DFT results

PbHg4SSe4 (space group R3m) by r2SCAN -> volume of the conventional unit cell (hexagonal axes) 726.7 Å³, number of formula units Z 3
Y6Rh4Zn5Au (space group Amm2) by PBEsol -> unit cell volume 632.3 Å³, number of atoms in the cell 32, volume per atom 19.76 Å³
MgEr (space group Pm-3m) by PBEsol -> unit cell volume 54.57 Å³, number of atoms in the cell 2
BaZnGa (space group P63/mmc) by r2SCAN -> unit cell volume 172.1 Å³, number of atoms in the cell 6
monoclinic calcium lanthanum silver selenide (CaLaAgSe3) (space group P2_1/m) by MACE-MPA-0 (machine-learned potential) -> unit cell volume (Z = 2) 328.7 Å³
trigonal KZr2AsS2 (space group P-3m1) by r2SCAN -> cell volume 132.5 Å³, number of formula units Z 1, volume per atom 22.08 Å³
WAg (space group Pm-3m) by RPBE -> volume of the unit cell 33.81 Å³, number of formula units Z 1
KAlSnO4 (space group I-4) by PBEsol -> cell volume (14 atoms) 246.5 Å³, volume per atom 17.61 Å³